Calculated properties

| Crystal | Space group | System | experiment | Theory | Result |
|---|---|---|---|---|---|
| Al3 C4 Zr2 | P6$_3$/mmc | - | Al3 C4 Zr2 (P63mc): bulk modulus 195 GPa (ceramic) | DFT-r2SCAN | pressure coefficient of the highest-frequency mode 4.7 cm-1/GPa; mode Grüneisen parameter γ of the highest optical phonon 1.18; lowest mode Grüneisen parameter γ$_i$, excluding modes below 50 cm-1 1.09; B 200 GPa |
| RhPdSn | Pnma | (210) surface | - | DFT-r2SCAN | specific surface energy 1.3 J m-2 |